| Formula | Symmetry | Theory | Remark | Energy of mixing from Sc2Pd2Zn and Sc2Pt2Zn in the Immm structure [meV/atom] |
|---|---|---|---|---|
| monoclinic Sc2PdPtZn | Cm | rev-vdW-DF2 | doubtful: it includes the strain energy of another functional's geometry | -6.13 |